First-principles data

- Cd₄SbAsCl₂ (space group I-4, No. 82): HSE06 cell volume 507.8 Å³, number of formula units Z 2